Computed values

rock-salt ScSe (space group Fm-3m) by DFT-r2SCAN → resistivity at 300 K 65.0 μΩ cm
trigonal ScZr3Sn2C2 (space group P3m1) by PBEsol+SOC → resistivity at 300 K 21.0 μΩ cm
tetragonal Hf2MoPd (space group P4/mmm) by DFT-r2SCAN → resistivity at 300 K 16.9 μΩ cm
CuAu-type NaBi by PBEsol+SOC → resistivity at 300 K 22.0 μΩ cm
orthorhombic Ba2CuGeSi2 (space group Fmmm) by DFT-PBEsol → resistivity at 300 K 144.0 μΩ cm
orthorhombic CaAg2 (space group Imma) by DFT-r2SCAN → resistivity at 300 K 7.7 μΩ cm
hexagonal Hf4AlC2As (space group P-6m2), lattice fixed to that of Hf4SnC2As by DFT-r2SCAN → resistivity at 300 K 30.9 μΩ cm
HfZrSi2As2 (space group P4mm), on the lattice of HfZrGe2As2 by DFT-PBEsol → resistivity at 300 K 21.7 μΩ cm
TaSiC2 (space group Pmn21) by DFT-PBEsol → resistivity at 300 K 68.9 μΩ cm
tetragonal Ta7Mo (space group P4/mmm) by DFT-r2SCAN → resistivity at 300 K 15.5 μΩ cm
Ti2RhAl8 (space group P4/mmm) by DFT-r2SCAN → resistivity at 300 K 20.6 μΩ cm
Ti2TaC3 (space group Immm) by DFT-r2SCAN → resistivity at 300 K 15.5 μΩ cm
cubic Ti4ON3 (space group Pm-3m) by DFT-r2SCAN → resistivity at 300 K 28.0 μΩ cm
tetragonal ZrV2Ga4 (space group I4/mmm) by DFT-r2SCAN → resistivity at 300 K 39.3 μΩ cm
hexagonal Sc4O2SbTe (space group P-6m2) by DFT-r2SCAN → resistivity at 300 K 72.2 μΩ cm
tetragonal ScZn12 (space group I4/mmm) by DFT-r2SCAN → resistivity at 300 K 11.0 μΩ cm
cubic BaTaO3 (space group Pm-3m), lattice fixed to that of BaScO3 by DFT-PBEsol → resistivity at 300 K 11.7 μΩ cm
orthorhombic SrPdCd2 (space group Cmcm) by DFT-r2SCAN → resistivity at 300 K 22.0 μΩ cm
tetragonal MgTaNi2 (space group P4/mmm) by DFT-PBEsol → resistivity at 300 K 17.0 μΩ cm
rhombohedral YPdAl4Ge2 (space group R-3m) by DFT-r2SCAN → resistivity at 300 K 19.0 μΩ cm
orthorhombic CaIrSn2 (space group Cmcm) by PBEsol+SOC → resistivity at 300 K 27.0 μΩ cm
orthorhombic NbTiC2 (space group Pmmn), lattice fixed to that of ZrTiC2 by DFT-PBEsol → resistivity at 300 K 27.5 μΩ cm
monoclinic Ti4C3 (space group C2/m) by DFT-r2SCAN → resistivity at 300 K 29.0 μΩ cm
Ca2Zn6Ge3 (space group P-62m) by DFT-r2SCAN → resistivity at 300 K 57.0 μΩ cm
orthorhombic CoNi2 (space group Immm) by DFT-PBEsol → resistivity at 300 K 1.8 μΩ cm
tetragonal LaAuSb2 (space group P4/nmm) by DFT-r2SCAN → resistivity at 300 K 36.0 μΩ cm
tetragonal Mg4AuCu3 (space group P4/mmm) by DFT-r2SCAN → resistivity at 300 K 5.2 μΩ cm
tetragonal Sc4Zr (space group I4/m) by DFT-r2SCAN → resistivity at 300 K 105.2 μΩ cm
Nb4WMo3 (space group P4/mmm) by DFT-PBEsol → resistivity at 300 K 4.5 μΩ cm
tetragonal YLuH4 (space group P4/mmm), superlattice, 1/1 stacking by DFT-r2SCAN → resistivity at 300 K 16.0 μΩ cm
TiMo2Sb (space group P42/mmc) by DFT-r2SCAN → resistivity at 300 K 27.6 μΩ cm
tetragonal SrCa3Cu2 (space group P4mm) by DFT-r2SCAN → resistivity at 300 K 19.0 μΩ cm